First-principles data

| Crystal | Symmetry | Case | Method | Remark | Result |
|---|---|---|---|---|---|
| Ga2P2Sr | R-3m, No. 166 | - | r2SCAN + spin-orbit coupling | The undoped crystal's own electrons and holes change the coefficient by 10 μV/K or more up to 10¹⁸ per cm³ at 600 K and up to 10¹⁹ at 900 K, and the second set's often at heavier doping and lower temperature too. Those values hang on the gap, and on giving electrons and holes the same relaxation time. r2SCAN usually makes a gap too narrow. HSE06 gives these bands a gap of 0.56 eV | σ_a/τ (undoped, 300 K) 0.0058 ×10¹⁸ per Ω m s; σ_a/τ (undoped, 600 K) 0.27 ×10¹⁸ per Ω m s; σ_a/τ (undoped, 900 K) 1.2 ×10¹⁸ per Ω m s; intrinsic c-axis conductivity normalised by the relaxation time τ at room temperature 0.011 ×10¹⁸ per Ω m s; intrinsic c-axis conductivity normalised by the relaxation time τ at 600 K 0.49 ×10¹⁸ per Ω m s; intrinsic c-axis conductivity normalised by the relaxation time τ at 900 K 2.0 ×10¹⁸ per Ω m s |
| B4ScW | Immm, No. 71 | - | r2SCAN | - | real part of the dielectric function at 633 nm 3.1; imaginary part of the dielectric constant at a wavelength of 633 nm 17 |
| Cs2Te3 | Cmc21, No. 36 | negative charge carriers (e⁻) | r2SCAN + spin-orbit coupling | The undoped crystal's own electrons and holes change the coefficient by 10 μV/K or more up to 10¹⁹ per cm³ at 900 K, and the second set's often at heavier doping and lower temperature too. Those values hang on the gap, and on giving electrons and holes the same relaxation time. r2SCAN usually makes a gap too narrow. HSE06 gives these bands a gap of 1.08 eV | peak τ-scaled power factor σS²/τ at room temperature 6.0 ×10¹⁰ W/(m K² s); peak τ-scaled power factor σS²/τ at 600 K 15 ×10¹⁰ W/(m K² s); peak τ-scaled power factor σS²/τ at 900 K 24 ×10¹⁰ W/(m K² s) |
| KS4SrTa | P21/m, No. 11 | - | r2SCAN+rVV10 | - | energy separation between the two highest valence bands 0.02 eV |
| In2La2Sr | P4/mbm, No. 127 | - | r2SCAN | - | Sr 4d partial density of states at the Fermi level per eV per Sr atom 0.32; La 5d partial density of states at the Fermi level per eV per La atom 0.86; La 4f partial density of states at the Fermi level per eV per La atom 0.064; In 5s partial density of states at the Fermi level per eV per In atom 0.008; In 5p partial density of states at the Fermi level per eV per In atom 0.52 |
| BaCu2(AsO4)2 | P21/c | - | r2SCAN | - | crystal density 4.95 g/cm^3; signed distance to the hull of all other phases (positive above) 10 meV atom⁻¹; cohesive energy per atom 4.52 eV atom⁻¹ |
| junction between Mg0.875Hg0.125S and GaAs, (110) orientation, at the in-plane lattice constant of GaAs | - | - | HSE06 + spin-orbit coupling | this method failed a lab check: barrier for electrons | conduction band lineup (GaAs measured from Mg0.875Hg0.125S) -0.0261 eV |
| F4PdSr | I4/mcm, No. 140 | - | r2SCAN | - | nearest-neighbour bond length d(Pd–F) 1.99 Å; nearest-neighbour bond length d(Sr–F) 2.50 Å |
| Pt6ScZn | P4/mmm, No. 123 | - | r2SCAN | - | ρ(300 K) 18.5 micro-ohm cm |
| LuSe2 | P4/nmm | - | r2SCAN | - | mean density of states in a window of roughly ±0.4 eV centred on E_F 0.133 states/eV per atom |
| CoGe2La5 | Pbam, No. 55 | - | r2SCAN | - | average atomic basin volume of lanthanum from Bader analysis 26.2 Å3; average atomic basin volume of cobalt from Bader analysis 26.8 Å3; average atomic basin volume of germanium from Bader analysis 35.2 Å3 |
| Pnma PtSi(101)/Pnma PbBr2(001) contact | - | - | r2SCAN+rVV10 with HSE06 band edges | this method failed a lab check: a barrier's change between two metals on one substrate | φ_Bn 1.35 eV; φ_Bp 2.17 eV |
| LaCo5Si3 | Cmcm | - | r2SCAN | - | La 5d electron count per atom (filled states) 2.3; lanthanum 5d band centre (filled states only, Fermi level at zero) -2.76 eV; La 4f electron count per atom (filled states) 0.2; lanthanum 4f band centre (filled states only, Fermi level at zero) -1.88 eV; Co 3d electron count per atom (filled states) 7.9; cobalt 3d band centre (filled states only, Fermi level at zero) -2.32 eV |
| NiPtSn2Ti2 | Pm, No. 6 | - | r2SCAN shifted to the HSE06 gap | - | computed optical absorption onset relative to E_g 0.69 eV; direct optical absorption onset E_onset at 10 μm⁻¹ 1.60 eV; α_direct at λ = 589 nm 67 per μm; photovoltaic efficiency limit of a 0.5 μm film from direct optical transitions 12.3 % |
| Br6InPbRb | P-31c, No. 163 | - | r2SCAN+rVV10 | - | nearest-neighbour bond length d(In–Br) 2.69 Å; nearest-neighbour bond length d(Pb–Br) 3.03 Å; nearest-neighbour bond length d(Rb–Br) 3.36 Å |
| USi3 | Pm-3m | (111) surface, 11.5 Å film | PBEsol | - | γ_surf 1.76 J/m2 |